At the r2SCAN, harmonic level, cubic Li₃Al₂(AsO₄)₃ in No. 230 (element: Li) shows a lowest Γ-point optical phonon frequency (r2SCAN, negative if imaginary) of -26 cm-1, a highest Γ-point phonon frequency without LO-TO splitting (r2SCAN) of 959 cm-1, a softest cell-doubling zone-boundary phonon in r2SCAN (imaginary frequencies given as negative) of -42 cm-1, a largest imaginary phonon frequency (r2SCAN, given as negative, 0 if none) of -42 cm-1 and a maximum phonon energy ħω_max (r²SCAN) of 959 cm-1.
According to r2SCAN, harmonic, tetragonal Sc₄Al₂O in No. 139 has a lowest Γ-point optical phonon frequency (r2SCAN, negative if imaginary) of 132 cm-1, a highest Γ-point phonon frequency without LO-TO splitting (r2SCAN) of 525 cm-1, a softest cell-doubling zone-boundary phonon in r2SCAN (imaginary frequencies given as negative) of 34 cm-1, a largest imaginary phonon frequency (r2SCAN, given as negative, 0 if none) of 0 cm-1, a maximum phonon energy ħω_max (r²SCAN) of 525 cm-1 and an average phonon frequency (r2SCAN) of 239 cm-1.
At the r2SCAN, harmonic level, cubic NiRu₃Al₄ in No. 229 shows a lowest Γ-point optical phonon frequency (r2SCAN, negative if imaginary) of 120 cm-1, a highest Γ-point phonon frequency without LO-TO splitting (r2SCAN) of 381 cm-1, a softest cell-doubling zone-boundary phonon in r2SCAN (imaginary frequencies given as negative) of 106 cm-1, a largest imaginary phonon frequency (r2SCAN, given as negative, 0 if none) of 0 cm-1, a maximum phonon energy ħω_max (r²SCAN) of 382 cm-1 and an average phonon frequency (r2SCAN) of 248 cm-1.
According to r2SCAN, harmonic, monoclinic Sc₂GeO₅ in No. 15 has a lowest Γ-point optical phonon frequency (r2SCAN, negative if imaginary) of 67 cm-1, a highest Γ-point phonon frequency without LO-TO splitting (r2SCAN) of 855 cm-1, a softest cell-doubling zone-boundary phonon in r2SCAN (imaginary frequencies given as negative) of -17 cm-1, a largest imaginary phonon frequency (r2SCAN, given as negative, 0 if none) of -17 cm-1 and a maximum phonon energy ħω_max (r²SCAN) of 870 cm-1.